First-principles data

crystal; symmetry; theory; remark; result
Hf2ZrCo9; R-3m, rhombohedral; r2SCAN; -; "magnitude of ms(Hf) with SOC 0.32 μB; magnitude of ms(Zr) with SOC 0.38 μB; total ms (with SOC) 11.02 μB per formula unit"
CdSb2; P4_32_12, tetragonal; r2SCAN; without LO-TO splitting; top zone-centre optical mode 183 cm^-1
BaZr(AsO4)2; P-3, trigonal; HSE06; -; "calculated minimum direct energy gap 6.17 eV; calculated band gap including spin-orbit coupling 6.06 eV"
BaSr2In4; Immm; r2SCAN; -; E_f -0.6 eV atom⁻¹